| Crystal | Symmetry | System | Theory | Remark | Result |
|---|---|---|---|---|---|
| AgHg₂AlS₄ | I4̄2m, #121 | Hg-on-Al antisite | r2SCAN with HSE06 band edges | - | charge-state transition level (+/0) referenced to the VBM 0.36 eV; charge-state transition level (+/0) under the CBM 1.20 eV; charge-state transition level (0/−) referenced to the VBM 0.69 eV; charge-state transition level (0/−) under the CBM 0.88 eV |
| PdSiTe | Pca2₁, #29 | +3% biaxial strain parallel to (100), zero out-of-plane strain | hybrid DFT (HSE06) | doubtful: the average over energy may be far from the value at the Fermi level itself, and can even change the other way | electronic DOS in a window of about ±0.4 eV centered on the Fermi energy 0.157 states/eV per atom |